Ni2CuSn (space group Pmmn) was studied in r2SCAN, where its energy above hull (E_hull) equals 32 meV/atom, its cohesive energy (E_coh) equals 4.22 eV per atom, its DOS at the Fermi level equals 0.51 per eV per atom, its unrenormalized Sommerfeld coefficient γ_0 equals 4.76 mJ/(mol K²), its volumetric mass density equals 9.63 g/cm³ and its ΔH_f (incl. SOC) equals -0.101 eV per atom.

tetragonal YCu3Ge2 (space group P4/nmm) was studied in PET-MAD, harmonic, on a structure that the potential relaxed and DFT didn't, where its ω_upper/ω_lower of the lowest phonon gap (MLIP, 1 if none) equals 1, its ZPE (MLIP) equals 28.9 meV/atom and its harmonic lattice entropy at 298 K from ML force field phonons equals 211.8 J/(mol K).

Within r2SCAN, cubic PdPtGe (space group F-43m) is found to have an energy above hull (E_hull) of 54 meV/atom, a cohesive energy (E_coh) of 5.00 eV per atom, a DOS at the Fermi level of 0.50 per eV per atom, an unrenormalized Sommerfeld coefficient γ_0 of 3.51 mJ/(mol K²), a volumetric mass density of 12.58 g/cm³ and a ΔH_f (incl. SOC) of -0.419 eV per atom.

Within PBEsol+DMFT, tetragonal Ti4NbCo5 (space group P4/mmm) is found to have a coefficient of the T-linear term in the electronic heat capacity of 48.89 mJ/(mol K²).

monoclinic Ag3(AsO4)2 (space group P21/c) was studied in r2SCAN, where its isochoric molar heat capacity at 50 K equals 62 J/(mol K), its isochoric molar heat capacity at 100 K equals 129 J/(mol K), its isochoric molar heat capacity at 200 K equals 207 J/(mol K), its isochoric molar heat capacity at 298 K equals 250 J/(mol K), its isochoric molar heat capacity at 600 K equals 300 J/(mol K) and its isochoric molar heat capacity at 1000 K equals 315 J/(mol K).

TiRuIrGa (space group F-43m) was studied in PBEsol, where its minimum optical phonon frequency ω_min at the Γ point (imaginary modes negative) equals 196.3 1/cm, its mean coefficient of linear thermal expansion at T = 300 K equals 7.054 10⁻⁶/K, its Grüneisen γ(300 K) equals 1.914, its C_p(300 K) equals 93.56 J/(mol K) and its third-law entropy at 298.15 K equals 116.16 J/(mol K).

alpha-Sr2VO4 (+0.75% isotropic strain within the (001) plane) was studied in PBEsol+DMFT, where its coefficient of the T-linear term in the electronic heat capacity equals 36.015 mJ/(mol K²).

orthorhombic Zr2TiIr2 (space group Immm) was studied in r2SCAN, where its energy above hull (E_hull) equals 64 meV/atom, its cohesive energy (E_coh) equals 6.89 eV per atom, its DOS at the Fermi level equals 0.92 per eV per atom, its unrenormalized Sommerfeld coefficient γ_0 equals 10.85 mJ/(mol K²), its volumetric mass density equals 10.99 g/cm³ and its ΔH_f (incl. SOC) equals -0.831 eV per atom.